ordered Hf₀.₅Ti₂.₅C₂ (C2/m) | DFT-r2SCAN | elastic constant (C11): 399 GPa | elastic constant (C12): 86.9 GPa | elastic constant (C13): 82.2 GPa | elastic constant (C22): 403 GPa | elastic constant (C23): 96.4 GPa | elastic constant (C33): 310 GPa
LaPtAs (P63/mmc) | DFT-r2SCAN | mean interband ε2 from 800 to 2500 nm: 16
Ce4CIBr4 (C2/m) | DFT-HSE06 | sizes of the largest moments within atomic spheres (Ce): 1.07 μB
VPdSi (Pnma) | DFT-r2SCAN | mean spins with what they induce (V): 2.08 μB
Sc6P3TeSe2 (C2/m) | DFT-PBEsol | lowest optical phonon at the zone centre (negative if imaginary): 101.4 cm⁻¹
SnAs₄Te₇ (P3̄m1), hole carriers | HSE06 with spin–orbit coupling | Seebeck coefficient at 900 K (doping 1e+19 per cm³): 38 μV/K | Seebeck coefficient at 900 K (doping 1e+20 per cm³): 163 μV/K
La₂AuGaAl₆ (P4mm) | DFT-r2SCAN (remark: metallic, and in good metals electrons carry most of the heat) | bulk over shear modulus: 1.69 | longitudinal sound speed: 5.14 km/s | transverse sound speed: 2.96 km/s | mean sound speed: 3.29 km/s | Debye temperature: 356 K | minimum lattice thermal conductivity: 0.81 W/(m K)
AgAlS₂ (Amm2) | r2SCAN+D4 (remark: doubtful: it includes the strain energy of another functional's geometry) | energy of formation: -0.78 eV/atom
Tb₅Au₂Bi (I4/mcm) | DFT-r2SCAN | bulk modulus: 66 GPa
Zn₃Cd₂HgTe₆ (P3m1) | DFT-PBEsol | elastic constant C13: 29.41 GPa | elastic constant C33: 81.90 GPa | elastic constant C44: 15.58 GPa | Poisson's ratio (Hill average): 0.325 | longitudinal speed of sound in a polycrystal: 3.331 km/s | transverse speed of sound in a polycrystal: 1.695 km/s
CuIn₃Se₅ (P1) | r2SCAN+rVV10 | density: 5.55 g/cm³ | energy above competing phases: 4 meV/atom | cohesive energy: 3.45 eV/atom
Hf₄AsTe₅ (C2/m) | r2SCAN+rVV10 | states at Fermi level with spin-orbit coupling: 0.30 per eV per atom